First-principles data

With r²SCAN, we obtain for Sn₂Ag₂HfSc (space group P3m1) a volume per atom of 20.9 Å^3/atom.